Within DFT-r2SCAN, FeIr2Al8 (space group Immm) is found to have an energy above hull of 42 meV/atom, a cohesive energy of 4.90 eV/atom, a states at Fermi level of 0.17 per eV per atom, an unenhanced Sommerfeld coefficient of 4.5 mJ/(mol K²), a density of 6.76 g/cm³ and a formation energy with spin-orbit coupling of -0.559 eV/atom.
Within DFT-r2SCAN, Pd5AlP (space group P4/mmm) is found to have an energy above hull of 0.0 meV/atom, a cohesive energy of 4.60 eV/atom, a states at Fermi level of 0.13 per eV per atom, an unenhanced Sommerfeld coefficient of 2.17 mJ/(mol K²) and a density of 9.55 g/cm³.
Within DFT-r2SCAN, LaY₃Co₈P₈ (space group P4/mmm) is found to have an energy above hull of 0.0 meV/atom, a cohesive energy of 5.09 eV/atom, a states at Fermi level of 0.36 per eV per atom, an unenhanced Sommerfeld coefficient of 17.2 mJ/(mol K²) and a density of 6.54 g/cm³.
Li3Fe2O6 (space group C2/m) was studied in r2SCAN+U, where its energy above hull equals 90 meV/atom, its states at Fermi level equals 0.05 per eV per atom, its unenhanced Sommerfeld coefficient equals 1.4 mJ/(mol K²) and its density equals 3.80 g/cm³.
BaMg5Ge2 (space group Immm) was studied in DFT-r2SCAN, where its energy above hull equals 27 meV/atom, its cohesive energy equals 2.65 eV/atom, its states at Fermi level equals 0.23 per eV per atom, its unenhanced Sommerfeld coefficient equals 4.24 mJ/(mol K²) and its density equals 3.46 g/cm³.
Within DFT-r2SCAN, CePuP₂ (space group R3̄m) is found to have an energy above hull of 0.0 meV/atom, a cohesive energy of 5.13 eV/atom, a states at Fermi level of 1.44 per eV per atom, an unenhanced Sommerfeld coefficient of 13.60 mJ/(mol K²), a density of 7.59 g/cm³ and a formation energy with spin-orbit coupling of -1.638 eV/atom.
Within DFT-r2SCAN, CaCoSi₂ (space group R3̄m) is found to have an energy above hull of 54 meV/atom, a cohesive energy of 4.53 eV/atom, a states at Fermi level of 0.48 per eV per atom, an unenhanced Sommerfeld coefficient of 4.56 mJ/(mol K²) and a density of 3.76 g/cm³.
ScCuAuIn (space group F4̄3m) was studied in DFT-r2SCAN, where its energy above hull equals 58 meV/atom, its cohesive energy equals 3.95 eV/atom, its states at Fermi level equals 0.37 per eV per atom, its unenhanced Sommerfeld coefficient equals 3.52 mJ/(mol K²), its density equals 9.85 g/cm³ and its formation energy with spin-orbit coupling equals -0.525 eV/atom.
Within DFT-r2SCAN, Cr₂Pd₉Pt (space group P4/mmm) is found to have an energy above hull of 25 meV/atom, a cohesive energy of 4.24 eV/atom, a states at Fermi level of 1.43 per eV per atom, an unenhanced Sommerfeld coefficient of 40.4 mJ/(mol K²), a density of 11.76 g/cm³ and a formation energy with spin-orbit coupling of -0.115 eV/atom.
Within DFT-r2SCAN, MoMn4Zn (space group F-43m) is found to have an energy above hull of 241 meV/atom, a cohesive energy of 3.14 eV/atom, a states at Fermi level of 0.77 per eV per atom, an unenhanced Sommerfeld coefficient of 10.86 mJ/(mol K²) and a density of 8.18 g/cm³.
Within DFT-r2SCAN, LaAu₃Zn₉ (space group C2/m) is found to have an energy above hull of 99 meV/atom, a cohesive energy of 2.38 eV/atom, a states at Fermi level of 0.40 per eV per atom, an unenhanced Sommerfeld coefficient of 12.3 mJ/(mol K²), a density of 9.98 g/cm³ and a formation energy with spin-orbit coupling of -0.285 eV/atom.
Within r2SCAN+rVV10, YTe (space group P63/mmc) is found to have an energy above hull of 0.0 meV/atom, a cohesive energy of 5.00 eV/atom, a states at Fermi level of 0.40 per eV per atom, an unenhanced Sommerfeld coefficient of 1.88 mJ/(mol K²), a density of 6.20 g/cm³ and a formation energy with spin-orbit coupling of -1.569 eV/atom.
V₂NiP₃ (space group C2/m) was studied in DFT-r2SCAN, where its energy above hull equals 45 meV/atom, its cohesive energy equals 4.76 eV/atom, its states at Fermi level equals 0.42 per eV per atom, its unenhanced Sommerfeld coefficient equals 5.94 mJ/(mol K²) and its density equals 5.26 g/cm³.
Within DFT-r2SCAN, Ta₂W (space group C2/m) is found to have an energy above hull of 18 meV/atom, a cohesive energy of 8.02 eV/atom, a states at Fermi level of 0.90 per eV per atom, an unenhanced Sommerfeld coefficient of 6.33 mJ/(mol K²), a density of 17.53 g/cm³ and a formation energy with spin-orbit coupling of -0.059 eV/atom.
LaCo₃ (space group Pmmn) was studied in DFT-r2SCAN, where its energy above hull equals 11 meV/atom, its cohesive energy equals 4.55 eV/atom, its states at Fermi level equals 0.57 per eV per atom, its unenhanced Sommerfeld coefficient equals 5.40 mJ/(mol K²) and its density equals 7.27 g/cm³.
Within DFT-r2SCAN, CaCu₂ZnGa (space group Imm2) is found to have an energy above hull of 85 meV/atom, a cohesive energy of 3.05 eV/atom, a states at Fermi level of 0.42 per eV per atom, an unenhanced Sommerfeld coefficient of 4.95 mJ/(mol K²) and a density of 5.74 g/cm³.
Within DFT-r2SCAN, Sc₅TaC₄ (space group C2/m) is found to have an energy above hull of 0.0 meV/atom, a cohesive energy of 6.53 eV/atom, a states at Fermi level of 0.31 per eV per atom, an unenhanced Sommerfeld coefficient of 7.4 mJ/(mol K²), a density of 5.07 g/cm³ and a formation energy with spin-orbit coupling of -0.678 eV/atom.
Within DFT-r2SCAN, MnRuAs4 (space group P2/m) is found to have an energy above hull of 44 meV/atom, a cohesive energy of 3.83 eV/atom, a states at Fermi level of 0.42 per eV per atom, an unenhanced Sommerfeld coefficient of 5.88 mJ/(mol K²) and a density of 7.33 g/cm³.
Y2PdSn2 (space group C2/m) was studied in DFT-r2SCAN, where its energy above hull equals 21 meV/atom, its cohesive energy equals 4.69 eV/atom, its states at Fermi level equals 0.55 per eV per atom, its unenhanced Sommerfeld coefficient equals 6.45 mJ/(mol K²), its density equals 7.11 g/cm³ and its formation energy with spin-orbit coupling equals -0.914 eV/atom.
Within r2SCAN+rVV10, Ba₂MgRh (space group R3m) is found to have an energy above hull of 88 meV/atom, a cohesive energy of 3.19 eV/atom, a states at Fermi level of 0.66 per eV per atom, an unenhanced Sommerfeld coefficient of 6.28 mJ/(mol K²) and a density of 4.37 g/cm³.
Within DFT-r2SCAN, Fe₄Ir₂AlSi (space group P4̄m2) is found to have an energy above hull of 54 meV/atom, a cohesive energy of 5.55 eV/atom, a states at Fermi level of 0.52 per eV per atom, an unenhanced Sommerfeld coefficient of 9.68 mJ/(mol K²), a density of 11.01 g/cm³ and a formation energy with spin-orbit coupling of -0.402 eV/atom.
Within DFT-r2SCAN, La₃Mg₃AuTl₂ (space group P6̄2m) is found to have an energy above hull of 5 meV/atom, a cohesive energy of 3.28 eV/atom, a states at Fermi level of 0.94 per eV per atom, an unenhanced Sommerfeld coefficient of 19.89 mJ/(mol K²), a density of 7.31 g/cm³ and a formation energy with spin-orbit coupling of -0.596 eV/atom.
ordered Mg₀.₂Zn₀.₈Cu₃ (space group P4/mmm) was studied in DFT-r2SCAN, where its energy above hull equals 14 meV/atom, its cohesive energy equals 3.37 eV/atom, its states at Fermi level equals 0.27 per eV per atom, its unenhanced Sommerfeld coefficient equals 2.52 mJ/(mol K²) and its density equals 8.50 g/cm³.
WRu₂P (space group P4/mmm) was studied in DFT-r2SCAN, where its energy above hull equals 124 meV/atom, its cohesive energy equals 6.22 eV/atom, its states at Fermi level equals 0.39 per eV per atom, its unenhanced Sommerfeld coefficient equals 3.68 mJ/(mol K²), its density equals 12.91 g/cm³ and its formation energy with spin-orbit coupling equals -0.227 eV/atom.